Calculated properties

ScY3La4S8 (space group R-3m) by r²SCAN (remark: metallic, and in good metals electrons carry most of the heat) → bulk over shear modulus 1.97, longitudinal sound speed 5.46 km/s, transverse sound speed 3.00 km/s, mean sound speed 3.35 km/s, Debye temperature 352 K, minimum lattice thermal conductivity 0.79 W/(m K)
PdRh3La4 (space group Pmm2) by r²SCAN (remark: metallic, and in good metals electrons carry most of the heat) → bulk over shear modulus 4.29, longitudinal sound speed 3.52 km/s, transverse sound speed 1.48 km/s, mean sound speed 1.68 km/s, Debye temperature 173 K, minimum lattice thermal conductivity 0.43 W/(m K)